Simulation summary

CaIrIn2 [Cmcm] | DFT-PBEsol | conventional cell volume (16 atoms) 349.2 Å³ | volume per atom 21.82 Å³
tetragonal Ag1 Al12 Au2 Cu1 La4 [I4mm] | vdW-DF-cx | unit-cell volume 821.0 Å³ | number of formula units Z 2
tetragonal Ga1 In1 P2 [P-4m2] | PET-OMAD-S (machine-learned potential) | conventional cell volume 181.4 Å³ | number of formula units Z 2 | volume per atom 22.67 Å³
rhombohedral I1 N1 Pb2 [R-3m] | DFT-PBE | volume of the unit cell (hexagonal axes, 12 atoms) 320.1 Å³